First-principles data

PbGdCuS3 (space group Cmcm) | r2SCAN | hull distance: 1 meV/atom | energy of cohesion: 4.55 eV per atom | ρ: 6.57 g/cc | ΔHf (incl. SOC): -1.235 eV per atom; vs lab value: PbGdCuS3 (phase not stated): density 6.65 g/cm³ (calculated from lattice parameters, X-ray)
MgGeSb2 (space group I-42d), Al on Ge's site | HSE06 | transition level ε(0/-) measured from the VBM: 0.02 eV | transition level ε(0/-) measured down from the CBM: 0.98 eV
As1 Bi3 Nb2 Ta2 (space group Pmm2, #25) | r2SCAN+D3(BJ)-ATM+SOC | calculated energy band gap: 0.0 eV
orthorhombic cesium lead bromide, holes in the valence band | HSE06 + spin-orbit coupling | thermopower S with 1e+18 carriers/cm³ at room temperature: 637 μV/K | thermopower S with 1e+19 carriers/cm³ at room temperature: 440 μV/K | thermopower S with 1e+20 carriers/cm³ at room temperature: 251 μV/K | thermopower S with 1e+21 carriers/cm³ at room temperature: 102 μV/K
intermetallic BaAgIn6 (space group P4/mmm, #123) | r2SCAN | heat of formation: -0.4 eV per atom
MgSiO3 (space group Pbca), Al on Si's site, site 8c at 0.2 0.03 0.84 | r2SCAN with HSE06 band edges | zero-phonon energy for electron capture at a centre of charge 0: 5.20 eV | average phonon energy ⟨ħω⟩ for electron trapping at a defect of charge 0: 81 meV | PL peak position for radiative electron capture by the 0 charge state: 4.06 eV
calcium tantalum molybdenum oxide (Ca2TaMoO6) (space group P2_1/c, #14) | r2SCAN+U+rVV10 | ρ: 6.19 g/cc | decomposition energy (negative if stable): -36 meV/atom
Ag2 S3 Se1 (space group Cc, #9) | r2SCAN | electron effective mass m*: 0.63 m0
intermetallic Li3AgSn (space group R3m, #160) | r2SCAN+rVV10 | ρ: 4.77 g/cc | decomposition energy (negative if stable): 12 meV/atom | energy of cohesion: 2.64 eV per atom | total DOS at the Fermi energy: 0.23 per eV per atom
B6 Ba7 Ir1 O18 (space group R-3, #148) | r2SCAN | r.m.s. amplitude of thermal vibration of O along the c-axis at T = 298 K: 0.099 Å | r.m.s. amplitude of thermal vibration of O transverse to the c-axis at T = 298 K: 0.108 Å
Mg3Zn5Se4Te4 (space group Pm), neutral Te vacancy (site 1 of 4), 32-atom cell, from the pure elements | PBEsol | defect formation energy: 2.9 eV
hafnium oxide (space group Pbcn, #60) | r2SCAN | ρ: 9.508 g/cc | nearest-neighbor distance averaged over all atoms: 2.036 Å | length of lattice vector a: 4.903 Å | cell length b: 5.742 Å | c: 5.223 Å | average Hf-site bond length (6 nearest neighbors): 2.095 Å; vs lab value: HfO2 (phase not stated): density 10.2 g/cm³